DFT results

[PBEsol] AlPdV6 in Pm-3, cubic, neutral vanadium vacancy, 32-site supercell: DOS within ~0.4 eV of EF = 1.257 states/eV per atom
[r2SCAN+rVV10 with HSE06 band edges] In2O3(110) (bixbyite type)–Pd(111) interface: Schottky barrier height for electrons = 0.25 eV
[r2SCAN] Al2Zr3N in P4_132, cubic, (210) surface plane: vacuum work function = 3.6 eV
[r2SCAN] PuPd2PH in Cmcm: volume per atom = 15 Å^3/atom
[r2SCAN] PdLaCaGe2 in C2/m, monoclinic: second-order elastic constant C44 = 45.6 GPa, second-order elastic constant C55 = 43.3 GPa, second-order elastic constant C66 = 34.9 GPa, second-order elastic constant C15 = 9.9 GPa, second-order elastic constant C25 = -1.0 GPa, second-order elastic constant C35 = 11.1 GPa
[r2SCAN] InNbTaC in P-3m1, trigonal: magnitude of CQ(Nb) = 33.4 MHz, highest-frequency Nb NQR line = 5.56 MHz, zz component of the In electric-field-gradient tensor in its principal axis system = -20.3 ×10²¹ V/m², EFG asymmetry (In) = 0.00, magnitude of CQ(In) = 379 MHz, highest-frequency In NQR line = 63.2 MHz
[r2SCAN+rVV10] ordered MgTe0.5Se0.5 in R3m, rhombohedral: Mg c-axis RMS displacement at 298 K = 0.132 Å, rms displacement of Mg perpendicular to c at 298 K = 0.135 Å, Te c-axis RMS displacement at 298 K = 0.124 Å, rms displacement of Te perpendicular to c at 298 K = 0.129 Å, Se c-axis RMS displacement at 298 K = 0.121 Å, rms displacement of Se perpendicular to c at 298 K = 0.120 Å
[r2SCAN+rVV10] Fm-3m TaC(100) on P4132 Nb3Al2C(100): work of separation W_sep = 3.27 J m-2, minimum atom–atom distance between film and substrate = 2.03 Å, ΔΦ (TaC relative to Nb3Al2C) = -0.36 eV